- Ca3Ta4O12 (Im-3m): DFT-r2SCAN net magnetic moment 0.00 μB/formula unit
- La2CoCuZn (P21/m): DFT-r2SCAN total spin moment per formula unit 0.00 μB
- V2Pt6B (Fm-3m): DFT (LDA) (remark: another spin order may be lower) total magnetic moment per formula unit 4.97 μB
- RbScAs2O7 (P21/c): DFT-r2SCAN magnetic moment per formula unit 0.00 μB